DFT-r2SCAN predicts that orthorhombic Au3Zn (#74) has a magnetization M of 0.0 μ_B/atom. r2SCAN+rVV10 gives Ir2SiS3 (P21) a magnetization M of 0.0 μ_B/atom. WC predicts that orthorhombic lanthanum tantalate ((001)-plane biaxial strain: +1.2%) has a calculated direct band gap of 3.286 eV. WC gives L12 MnPt3 a calculated band gap of 0.0 eV. HSE06, of the electrons alone, at long wavelengths gives orthorhombic PbLaO2I (#63) an optical anisotropy Δn of 0.111 and a RI of 2.200. r2SCAN, averaged at 300 K predicts that cubic BaSnO3 (Pm-3m) has an average hole effective mass of 1.94 m_0. DFT-r2SCAN gives A-type lanthanum(III) oxide a calculated band gap of 4.3 eV. Experiment gives it a band gap of 6.0 eV (approximate). PBEsol+DMFT at 600 K with a fixed double counting predicts that tetragonal V2Bi (#139) (double counting: fixed, kelvin: 600) has a magnetic-ion share of the DMFT DOS at the gap edge where that share is smaller (0 if gapless or if a wide band sets the gap) of 0.0 %.